| Formula | Symmetry | Functional | Result |
|---|---|---|---|
| Y4Ir | I4/m | r2SCAN meta-GGA | bulk resistivity times mean free path along the axis where the product is largest 43.8 ×10⁻¹⁶ Ω m² |
| Zr5Co6Zn | Immm | r2SCAN meta-GGA | bulk resistivity times mean free path along the axis where the product is largest 26.3 ×10⁻¹⁶ Ω m²; charge-current spin polarization Pj 42 % |
| La2Pd4ZnSn3 | P-4m2 | r2SCAN meta-GGA | bulk resistivity times mean free path along the axis where the product is largest 25.6 ×10⁻¹⁶ Ω m² |
| KCaMnBr6 | P-31c | r2SCAN+U+rVV10 | bulk resistivity times mean free path along the axis where the product is largest 247 ×10⁻¹⁶ Ω m²; charge-current spin polarization Pj 100 % |
| CuS₂F | C222₁, #20 | r2SCAN+rVV10 | bulk resistivity times mean free path along the axis where the product is largest 82.9 ×10⁻¹⁶ Ω m² |
| Ca₃Ag₃Ga | C2/m, #12 | r2SCAN meta-GGA | bulk resistivity times mean free path along the axis where the product is largest 37.5 ×10⁻¹⁶ Ω m² |
| Pt2GaSi2 | P63/mmc | r2SCAN meta-GGA | bulk resistivity times mean free path along the axis where the product is largest 24.5 ×10⁻¹⁶ Ω m² |
| AgCuSe₂ | C2/m, #12 | r2SCAN meta-GGA | bulk resistivity times mean free path along the axis where the product is largest 93.6 ×10⁻¹⁶ Ω m² |
| CuNi₆S₈ | R-3, #148 | r2SCAN meta-GGA | bulk resistivity times mean free path along the axis where the product is largest 66.0 ×10⁻¹⁶ Ω m²; charge-current spin polarization Pj 10 % |
| Ta₃GeB | Cmcm, #63 | r2SCAN meta-GGA | bulk resistivity times mean free path along the axis where the product is largest 30.0 ×10⁻¹⁶ Ω m² |
| LaPdAgSn2 | P4/nmm | r2SCAN meta-GGA | bulk resistivity times mean free path along the axis where the product is largest 27.6 ×10⁻¹⁶ Ω m² |
| Mo₂CrGe | P4₂/mmc, #131 | r2SCAN meta-GGA | bulk resistivity times mean free path along the axis where the product is largest 12.1 ×10⁻¹⁶ Ω m² |
| PdAu₆ | P4/mmm, #123 | r2SCAN meta-GGA | bulk resistivity times mean free path along the axis where the product is largest 13.2 ×10⁻¹⁶ Ω m² |
| CaPt₃Al₆ | P2₁/m, #11 | r2SCAN meta-GGA | bulk resistivity times mean free path along the axis where the product is largest 31.0 ×10⁻¹⁶ Ω m² |
| MgIrGe | P4/nmm, #129 | r2SCAN meta-GGA | bulk resistivity times mean free path along the axis where the product is largest 19.6 ×10⁻¹⁶ Ω m² |
| ZrTi5 | P-62m | r2SCAN meta-GGA | bulk resistivity times mean free path along the axis where the product is largest 14.7 ×10⁻¹⁶ Ω m² |
| La₈CoNi₂Ru | P2/m, #10 | r2SCAN meta-GGA | bulk resistivity times mean free path along the axis where the product is largest 36.1 ×10⁻¹⁶ Ω m² |
| La3RhIr | C2/m | r2SCAN meta-GGA | bulk resistivity times mean free path along the axis where the product is largest 38.9 ×10⁻¹⁶ Ω m² |
| Hf4FeCo | I422 | r2SCAN meta-GGA | bulk resistivity times mean free path along the axis where the product is largest 23.3 ×10⁻¹⁶ Ω m² |
| Y₃Rh₂Ge₂ | Pbcm, #57 | r2SCAN meta-GGA | bulk resistivity times mean free path along the axis where the product is largest 44.1 ×10⁻¹⁶ Ω m² |
| Ni₂IrPt₃ | Cmmm, #65 | r2SCAN meta-GGA | bulk resistivity times mean free path along the axis where the product is largest 8.09 ×10⁻¹⁶ Ω m²; charge-current spin polarization Pj -13 % |
| La3Ni8Au | R3m | r2SCAN meta-GGA | bulk resistivity times mean free path along the axis where the product is largest 36.3 ×10⁻¹⁶ Ω m²; charge-current spin polarization Pj -25 % |
| Y₂Rh₄GaGe₃ | P-4m2, #115 | r2SCAN meta-GGA | bulk resistivity times mean free path along the axis where the product is largest 23.8 ×10⁻¹⁶ Ω m² |
| HfCuGaAl | Pmmm, #47 | r2SCAN meta-GGA | bulk resistivity times mean free path along the axis where the product is largest 17.0 ×10⁻¹⁶ Ω m² |
| Sc2FeGe2 | C2/m | r2SCAN meta-GGA | bulk resistivity times mean free path along the axis where the product is largest 66.0 ×10⁻¹⁶ Ω m² |
| Cu2NiSe2 | Ibam | r2SCAN meta-GGA | bulk resistivity times mean free path along the axis where the product is largest 20.9 ×10⁻¹⁶ Ω m² |
| Sr₄Au₅Ge₂ | P2/m, #10 | r2SCAN meta-GGA | bulk resistivity times mean free path along the axis where the product is largest 40.3 ×10⁻¹⁶ Ω m² |
| Tl₃SbO₇ | Cmcm, #63 | r2SCAN meta-GGA | bulk resistivity times mean free path along the axis where the product is largest 648 ×10⁻¹⁶ Ω m² |
| Ca₂Os₂Ge₂C | C2/m, #12 | r2SCAN meta-GGA | bulk resistivity times mean free path along the axis where the product is largest 60.4 ×10⁻¹⁶ Ω m² |
| ZrCuAu₂Zn₂ | P-3m1, #164 | r2SCAN meta-GGA | bulk resistivity times mean free path along the axis where the product is largest 14.5 ×10⁻¹⁶ Ω m² |
| CuAuGa₄ | P4/mmm, #123 | r2SCAN meta-GGA | bulk resistivity times mean free path along the axis where the product is largest 12.4 ×10⁻¹⁶ Ω m² |
| ScMgAg | I4mm, #107 | r2SCAN meta-GGA | bulk resistivity times mean free path along the axis where the product is largest 10.7 ×10⁻¹⁶ Ω m² |